Calculated properties

Y₂Mn₃Al (R-3m, no. 166)
functional: r²SCAN
magnetic moment: 0.00 μB per formula unit

CsZr₂F₉ (I4/mcm, no. 140)
functional: r²SCAN+rVV10
magnetic moment: 0.00 μB per formula unit

Sc₄Hf₆RuC₈ (P2/m, no. 10)
functional: r²SCAN
magnetic moment: 0.00 μB per formula unit

ScAl₁₅Si₈Se₈ (C2, no. 5)
functional: r²SCANh
magnetic moment: 0.00 μB per formula unit

Mg2Ga2Te5 (P-3m1)
functional: HSE06+D3
magnetic moment: 0.00 μB per formula unit

Hf₂CoNi (Fm-3m, no. 225)
functional: r²SCAN
magnetic moment: 0.4 μB per formula unit

KPt₂ (Pmma, no. 51)
functional: GGA-PBEsol
magnetic moment: 0.00 μB per formula unit

SrRu2O6 (P-31m)
functional: r²SCAN
magnetic moment: 0.00 μB per formula unit

ZnNiSi₂O₆ (C2/c, no. 15)
functional: HSE
remark: the magnetic order is undecided
magnetic moment: 0.00 μB per formula unit

Tl3InZr2O10 (Pmc21)
functional: r²SCAN
magnetic moment: 0.00 μB per formula unit

Tl₂In₂V₂O₇ (P-3m1, no. 164)
functional: PBE+U
magnetic moment: 0.00 μB per formula unit

CoPt₂NiAl₄ (Pmmm, no. 47)
functional: rVV10
remark: another spin order may be lower
magnetic moment: 0.88 μB per formula unit

CsTa6Te12 (P-1)
functional: r²SCAN+rVV10
magnetic moment: 0.00 μB per formula unit

TaSiS (P4/nmm, no. 129)
functional: r²SCAN
magnetic moment: 0.00 μB per formula unit

SrMg₅P₄ (P-3m1, no. 164)
functional: HSE
magnetic moment: 0.00 μB per formula unit

ThCr2Si2-type BaPd₂As₂
functional: r²SCAN
magnetic moment: 0.00 μB per formula unit

LuFeCo (Imma)
functional: GGA-PBE
magnetic moment: 2.92 μB per formula unit

Pb2OI2 (P21/m)
functional: r²SCAN+rVV10
magnetic moment: 0.00 μB per formula unit

orthorhombic CdP₂
functional: r²SCAN+rVV10
magnetic moment: 0.00 μB per formula unit

AgGeSiTe₄ (C2/m, no. 12)
functional: r²SCAN+rVV10
magnetic moment: 0.00 μB per formula unit

cinnabar-type HgSe
functional: optB86b-vdW
magnetic moment: 0.00 μB per formula unit

Ti₂SeS₂ (C2/m, no. 12)
functional: r²SCAN+rVV10
magnetic moment: 0.06 μB per formula unit

Cr₄Zn₂CAs (P-3m1, no. 164)
functional: TM
remark: another spin order may be lower
magnetic moment: 1.28 μB per formula unit

Zr2Te3S3 (Pm)
functional: r²SCAN+rVV10
magnetic moment: 0.00 μB per formula unit

Ru₂Pt₃ (I4/mmm, no. 139)
functional: r²SCAN
magnetic moment: 0.00 μB per formula unit

NiVO₄ (C2/c, no. 15)
functional: r²SCAN
magnetic moment: 0.00 μB per formula unit

Mg₁₆O₁₅ (Pmmm, no. 47)
functional: r²SCAN
magnetic moment: 0.00 μB per formula unit

K₂InCoF₆ (Fm-3m, no. 225)
functional: GGA-PBE
remark: another spin order may be lower
magnetic moment: 2.24 μB per formula unit

V₃SIBr₆ (Cm, no. 8)
functional: r²SCAN+U+rVV10
magnetic moment: 6.00 μB per formula unit

Ca₃N₂ (C2/m, no. 12)
functional: r²SCAN+rVV10
magnetic moment: 0.00 μB per formula unit

HfZrCrN₃ (P3m1, no. 156)
functional: r²SCAN+rVV10
magnetic moment: 0.00 μB per formula unit

TiNb5SnTe (Pmm2)
functional: r²SCAN+rVV10
magnetic moment: 0.00 μB per formula unit